crystal, symmetry, functional, mean Bader basin volume (C) [Å³], mean Bader basin volume (H) [Å³], mean Bader basin volume (O) [Å³], mean Bader basin volume (N) [Å³], mean Bader basin volume (S) [Å³]
C28H30N4O2S2, P-1, r2SCAN+rVV10, 9.6, 6.2, 16.6, 12.0, 32.4